Formula; Space group; Method; Remark; Result
Hf2SnGeO8; Immm; MACE-MPA-0 (machine-learned potential); -; "conventional cell volume 286.6 Å³; number of atoms in the cell 24; volume per atom 11.94 Å³"
Al2CuLiSe4; Pc; HSE06; -; cell volume V (16 atoms) 360.8 Å³
TiHfO4; P2/c; AM05; -; "volume of the unit cell (12 atoms) 151.7 Å³; volume per atom 12.64 Å³"
K2AgAs; Cmcm; PBE; -; cell volume V (16 atoms) 493.4 Å³
VP; I4_1md; LDA; -; unit cell volume (Z = 4) 101.5 Å³
Ni2FeMn; Pmmm; PET-OMat-S (machine-learned potential); "not the ground state; doubtful: it relaxed to a cell whose proportions differ from the given one's by over 8%"; cell volume (4 atoms) 46.86 Å³
K3Au3As2; R-3m; PBEsol+D3; -; unit cell volume (hexagonal axes, Z = 3) 611.5 Å³
IrO7N2; Cmcm; r2SCAN+rVV10; -; unit cell volume (Z = 4) 468.4 Å³
AlInZrV; P4mm; r2SCAN+SOC; -; "volume of the conventional unit cell 72.07 Å³; number of formula units Z 1; volume per atom 18.02 Å³"
Ni2MgO3; I4/mmm; r²SCAN; -; volume of the conventional unit cell (Z = 2) 109.1 Å³
CrHfEuKO6; F-43m; PBEsol; -; unit cell volume (40 atoms) 478.7 Å³
In2AsP; P-4m2; r2SCAN+rVV10; -; "volume of the unit cell 107.1 Å³; number of atoms in the cell 4"
chalcopyrite CuBS2; -; LDA; -; "conventional cell volume 214.8 Å³; number of formula units Z 4"
GaSb; P6/mmm; PET-MAD-S 1.6 (machine-learned potential); -; "unit-cell volume (2 atoms) 48.26 Å³; volume per atom 24.13 Å³"
TlInF6; R-3; r²SCAN; -; cell volume V (hexagonal axes, 24 atoms) 360.1 Å³
MgZn3O4; R-3m; r²SCAN; -; "unit-cell volume (hexagonal axes) 231.5 Å³; number of atoms in the cell 24"
LaAgO3; R-3c; AM05; -; volume of the conventional unit cell (hexagonal axes, 30 atoms) 397.0 Å³
Al2RuZr; Cmcm; PET-OMat-S (machine-learned potential); -; unit cell volume (16 atoms) 274.1 Å³
In3Sb2; P-3m1; SOGGA11; -; "cell volume 152.8 Å³; number of formula units Z 1; volume per atom 30.56 Å³"
InAl3P2As2; Cmm2; r²SCAN; -; "unit cell volume 366.2 Å³; number of formula units Z 2; volume per atom 22.89 Å³"
SrSb2HfO6; R3; HISS; doubtful; unit cell volume (hexagonal axes, 30 atoms) 545.7 Å³
hcp Re; P6_3/mmc; PET-OMAD-S (machine-learned potential); -; "conventional cell volume 29.12 Å³; number of atoms in the cell 2"
Bi3CuZr5; P6_3/mcm; r²SCAN; -; "unit cell volume 394.2 Å³; number of atoms in the cell 18"
Ti5Al2Mg2O15; C2/m; r²SCAN; -; cell volume V (Z = 2) 497.8 Å³
CsI3; Pnma; PBE; -; conventional cell volume (16 atoms) 854.7 Å³
Li2Si; R-3m; r2SCAN+rVV10; -; "cell volume V (hexagonal axes) 300.3 Å³; number of atoms in the cell 18"
NiMnF4; P-4m2; PBE+U; -; unit cell volume (Z = 1) 71.40 Å³
FePt; Pm-3m; PBEsol; not the ground state; "unit cell volume 27.31 Å³; number of formula units Z 1"
Zr3C2N; P-3m1; PBEsol; -; "volume of the conventional unit cell 74.67 Å³; number of formula units Z 1"
RuTaGe; P-6m2; HSE12s; -; unit cell volume (3 atoms) 45.11 Å³
spinel In2MgS4; -; r²SCAN; -; "volume of the unit cell 1261 Å³; number of atoms in the cell 56"
Lu2CuAl3; Cm; r²SCAN; -; "volume of the conventional unit cell (12 atoms) 228.2 Å³; volume per atom 19.01 Å³"